orthorhombic ScPdCu intermetallic (Cmcm, #63) was studied in N12, where its unit cell volume equals 193.5 Å³ and its number of atoms in the cell equals 12.
trigonal Al2Ga2N3P (P3m1, #156) was studied in DFT-PBE, where its unit cell volume (8 atoms) equals 105.4 Å³ and its volume per atom equals 13.18 Å³.
monoclinic ClMoO2 (Cm, #8) was studied in r²SCAN+rVV10, where its unit cell volume (Z = 4) equals 265.9 Å³.
Within r²SCAN+U, cubic copper zinc cobalt oxide Cu3ZnCo4O12 (Im-3, #204) is found to have a unit cell volume of 349.6 Å³, a number of formula units Z of 2 and a volume per atom of 8.740 Å³.
orthorhombic germanium(II) sulfide was studied in DFT-PBE, where its unit cell volume equals 176.2 Å³ and its number of atoms in the cell equals 8.
rhombohedral ordered Na0.5Li0.5NbO3 (R3, #146) was studied in DFT-PBE, where its unit cell volume (hexagonal axes) equals 358.4 Å³, its number of atoms in the cell equals 30 and its volume per atom equals 11.95 Å³.
tetragonal tin cadmium oxide SnCdO2 (P4mm, #99) was studied in PBE+D3(BJ), where its unit cell volume equals 67.38 Å³ and its number of atoms in the cell equals 4.
rhombohedral Ir2Pt3Cu2 intermetallic (R3m, #160) was studied in PET-OMat-S (machine-learned potential), where its unit cell volume (hexagonal axes, 21 atoms) equals 301.6 Å³.